Simulation summary

TiCo2Al2 (I4/mmm); DFT-LDA (remark: another spin order may be lower); net moment per formula unit 2.44 μB
rhombohedral Mn$_3$GaVSe$_8$ (R3m); DFT (PBEsol) (remark: doubtful; other calculations of this phase find no net moment); net moment per formula unit 5.44 μB
cubic Sc$_6$Mg$_2$C (Fm$\bar{3}$m); r2SCAN meta-GGA (remark: the magnetic order is undecided); net moment per formula unit 0.57 μB
orthorhombic BaSrZrMnO$_6$ (Pmmm); DFT (PBEsol) (remark: not the ground state); net moment per formula unit 2.98 μB
MnZnTe2 (P-4m2); DFT (PBEsol) (remark: not the ground state); net moment per formula unit 4.97 μB
orthorhombic Zr$_4$BN (Cmmm); r2SCAN meta-GGA; net moment per formula unit 0.00 μB
triclinic FeP$_3$O$_9$ (P$\bar{1}$); r²SCAN+U; net moment per formula unit 0.00 μB
trigonal TaMoSi$_2$N$_5$ (P3m1); r2SCAN meta-GGA; net moment per formula unit 0.00 μB